DFT results

crystal	space group	system	theory	result
Th2HgTe	Fm-3m	element: Te	PBEsol, harmonic	ratio of the lowest phonon gap's upper edge to its lower (1 if there is no gap) by PBEsol 1; zero-point energy by PBEsol 14.2 meV per atom; vibrational entropy at 298 K by PBEsol 213.2 J/(mol K); harmonic heat capacity at 298 K by PBEsol 98.4 J/(mol K); mean frequency of Te's vibrations by PBEsol 100 cm⁻¹; root-mean-square displacement of Te along one axis at 298 K by PBEsol 0.139 Å
In2GaPSb2	I-4m2	-	DFT-PBEsol	lowest optical phonon at the zone centre (negative if imaginary) 41.41 cm⁻¹; mean linear thermal expansion coefficient at 300 K 5.571 10⁻⁶/K; mean Grüneisen parameter at 300 K 0.652; heat capacity at constant pressure at 300 K 142.20 J/(mol K); entropy at 298.15 K 232.50 J/(mol K)